At the r²SCAN+rVV10 level, Ba₃InSe₄Cl (I4/mcm, #140) shows an electron effective mass in the ab plane of 0.53 m₀ and an electron effective mass along c of 0.47 m₀.
According to r²SCAN+rVV10, MgAl₂H₈ (P3̄m1, #164) has a linear pressure coefficient of E_g of 60.2 meV/GPa, a calculated volumetric deformation potential of the energy gap of -1.06 eV, a calculated direct-gap volume deformation potential a_V of -2.71 eV and a bulk modulus of elasticity of 17.5 GPa.
At the r2SCAN meta-GGA level, RbBS2O8 (P4/ncc) shows a main component V_zz of the EFG tensor at Rb of 0.79 ×10²¹ V/m², an asymmetry parameter η of the Rb EFG tensor of 0.00, a Rb quadrupolar coupling magnitude of 2.56 MHz, a highest Rb NQR frequency of 1.28 MHz, a main component V_zz of the EFG tensor at B of -0.175 ×10²¹ V/m² and an asymmetry parameter η of the B EFG tensor of 0.00.
According to r²SCAN + SOC, electrons in beta-GaSe (P63/mmc) has a maximum S²σ/τ at 300 K for abs(S) ≥ 100 μV/K of 22 ×10¹⁰ W/(m K² s).